Simulation summary

Mg3ZnAg2 (P4/mmm); PET-MAD-S 1.6 (machine-learned potential); unit cell volume 106.1 Å³; number of formula units Z 1
germanous oxide (GeO) (P4/nmm); HSE06; unit cell volume (Z = 2) 57.08 Å³; volume per atom 14.27 Å³
InPS3 (Immm); r2SCAN; unit cell volume (20 atoms) 495.5 Å³
arsenic(II) sulfide (AsS) (C2/c); SCAN+rVV10; unit cell volume (Z = 16) 800.5 Å³; volume per atom 25.01 Å³
MgZnTe2 (P3m1); r2SCAN+rVV10; unit cell volume 112.6 Å³; number of formula units Z 1
Fe5PtPdNi3 (P4mm); PBEsol; unit cell volume 118.6 Å³; number of formula units Z 1
SnMoS2Se2 (P3m1); rev-vdW-DF2; unit cell volume 131.8 Å³; number of formula units Z 1
CsVOBrCl3 (P1); r2SCAN; unit cell volume 203.7 Å³; number of formula units Z 1
ordered AlSb0.5As0.25P0.25 (P-42m); PET-OMat-S+D3(BJ) (machine-learned potential); unit cell volume (8 atoms) 200.7 Å³
In2Ga2BAs5 (I-4m2); HISS; unit cell volume (20 atoms) 449.5 Å³
ordered Ba0.5Ca0.5Sr2InO (I4/mmm); r2SCAN; unit cell volume 559.9 Å³; number of atoms in the cell 20
Rh2Co3 (I4/mmm); MACE-MPA-0 (machine-learned potential); unit cell volume (Z = 2) 124.2 Å³
K2Cu2STe (Amm2); PET-OMAD-S (machine-learned potential); unit cell volume 366.6 Å³; number of atoms in the cell 12
Ag3NbSe4 (P-43m); r2SCAN; unit cell volume 238.7 Å³; number of formula units Z 1
copper zinc tin sulphide (Cu2ZnSnS4) (I-42m); r2SCAN; unit cell volume 317.0 Å³; number of formula units Z 2
zinc-blende cadmium(II) telluride; r2SCAN-L; unit cell volume 284.1 Å³; number of atoms in the cell 8
rutile manganous fluoride (P42/mnm); r2SCAN+U; unit cell volume 79.26 Å³; number of formula units Z 2; volume per atom 13.21 Å³
La2Hg (P63/mmc); r2SCAN; unit cell volume (6 atoms) 189.3 Å³
MgY2S3 (P-3m1); PET-OMAD-S (machine-learned potential); unit cell volume 116.9 Å³; number of formula units Z 1
TlOsBr6 (C2/c); r2SCAN+rVV10; unit cell volume (32 atoms) 973.1 Å³; volume per atom 30.41 Å³
Zr6RuTe2 (P-62m); r2SCAN; unit cell volume (Z = 1) 195.2 Å³
Ga6AlSb7 (R3m); r2SCAN; unit cell volume (hexagonal axes) 1215 Å³; number of atoms in the cell 42; volume per atom 28.93 Å³
thortveitite-type indium pyrosilicate; PBEsol; unit cell volume 265.2 Å³; number of formula units Z 2
gallium bismide (GaBi) (P4/nmm); MACE-MPA-0 (machine-learned potential); unit cell volume (4 atoms) 111.6 Å³; volume per atom 27.91 Å³